hexagonal CaRh$_{6}$Bi$_{4}$ (P$\bar{6}$m2) was studied in DFT (r2SCAN), where its modulus of rigidity (G) equals 31.2 GPa, its E-modulus equals 87.0 GPa, its Poisson's ratio equals 0.39, its theoretical density equals 11.5 g/cc, its bulk modulus (K) equals 134 GPa and its A$_{U}$ equals 0.03. Within r2SCAN+rVV10, tetragonal Mg$_{2}$TeS (I$\bar{4}$2d) is found to have a modulus of rigidity (G) of 16 GPa and an E-modulus of 44 GPa. orthorhombic Rb$_{2}$Bi$_{3}$ (Immm) was studied in DFT (r2SCAN), where its modulus of rigidity (G) equals 11 GPa and its E-modulus equals 29 GPa. Within DFT (r2SCAN), monoclinic Sc$_{6}$Se$_{2}$S (P2$_{1}$/c) is found to have a modulus of rigidity (G) of 42.5 GPa, an E-modulus of 107 GPa, a Poisson's ratio of 0.26, a theoretical density of 4.06 g/cc, a bulk modulus (K) of 73.6 GPa and an A$_{U}$ of 0.99. Within DFT (r2SCAN), rhombohedral K$_{2}$Ti(BO$_{3}$)$_{2}$ (R$\bar{3}$m) is found to have a modulus of rigidity (G) of 43.4 GPa, an E-modulus of 112 GPa, a Poisson's ratio of 0.29, a theoretical density of 3.11 g/cc, a bulk modulus (K) of 69.4 GPa and an A$_{U}$ of 7.5. Within DFT (r2SCAN), tetragonal Sr$_{5}$Pb$_{3}$ (I4/mcm) is found to have a modulus of rigidity (G) of 19 GPa and an E-modulus of 45 GPa. Within DFT (r2SCAN), W2Mn3Si (P63/mmc) is found to have a modulus of rigidity (G) of 157 GPa and an E-modulus of 390 GPa. Within DFT (r2SCAN), tetragonal YPdCuSi$_{2}$ (I$\bar{4}$m2) is found to have a modulus of rigidity (G) of 67.9 GPa, an E-modulus of 174 GPa, a Poisson's ratio of 0.28, a theoretical density of 6.42 g/cc, a bulk modulus (K) of 133 GPa and an A$_{U}$ of 0.18.